We ran DFT-r2SCAN on a film of ErAs on BeTe(110) and found that its interfacial energy is -0.21 J/m².

We ran DFT-r2SCAN on a film of HfGe on BeTe(001) and found that its interfacial energy is 1.07 J/m².

When a film of NiSi₂ on Si(110), with interfacial Mo is calculated with DFT-r2SCAN, the interfacial energy is 0.92 J/m².

When a film of TiAl₂ on 4H-SiC(0001) is calculated with DFT-r2SCAN, the interfacial energy is 1.61 J/m².

We ran DFT-r2SCAN on ScSi on AlGaAs2(110) and found that its interfacial energy is 0.23 J/m².

We ran DFT-r2SCAN on a film of LaGe on InGaP₂(110) and found that its interfacial energy is -0.16 J/m².

When a film of Zn on ZnS(110) is calculated with DFT-r2SCAN, the interfacial energy is 0.807 J/m².

When a film of CaSi on Si(111), with interfacial As is calculated with DFT-r2SCAN, the interfacial energy is 0.15 J/m².

We ran DFT-r2SCAN on NbAl3 on ZnTe(110) and found that its interfacial energy is 1.41 J/m².

When HfSi2 on Si(110), with segregated Mo is calculated with DFT-r2SCAN, the interfacial energy is 0.98 J/m².

When ErGa3 on Si(111) is calculated with DFT-r2SCAN, the interfacial energy is 0.75 J/m².

When a film of Zr₂Ni on Ge(111) is calculated with DFT-r2SCAN, the interfacial energy is -0.85 J/m².

When a film of Ti₂AlC on AlN(0001) is calculated with DFT-r2SCAN, the interfacial energy is -0.10 J/m².

When a film of Sc₃In on N-terminated diamond(110) is calculated with DFT-r2SCAN, the interfacial energy is 3.63 J/m².

We ran DFT-r2SCAN on a film of Ni₃Sn₄ on AlSb(110) and found that its interfacial energy is 0.82 J/m².

When a film of Ti₅Si₃ on H-terminated diamond(110) is calculated with DFT-r2SCAN, the interfacial energy is 1.29 J/m².

We ran DFT-r2SCAN on a film of NbAl₃ on c-BN(110) and found that its interfacial energy is 3.39 J/m².

We ran DFT-r2SCAN on a film of PdSi on GaAs(001) and found that its interfacial energy is 0.83 J/m².

When a film of ErSi on 6H-SiC(0001̄) is calculated with DFT-r2SCAN, the interfacial energy is 2.02 J/m².

When CaAu5 on BeTe(001) is calculated with DFT-r2SCAN, the interfacial energy is -0.11 J/m².

When a film of Ni₂B on InGaP₂(001) is calculated with DFT-r2SCAN, the interfacial energy is 0.85 J/m².

We ran DFT-r2SCAN on a film of VIr on GaN(0001) and found that its interfacial energy is 1.10 J/m².

We ran DFT-r2SCAN on a film of ScPt₃ on AlGaN₂(0001) and found that its interfacial energy is 0.84 J/m².

We ran DFT-r2SCAN on Zr3Ir on AlGaN2(000-1) and found that its interfacial energy is -0.75 J/m².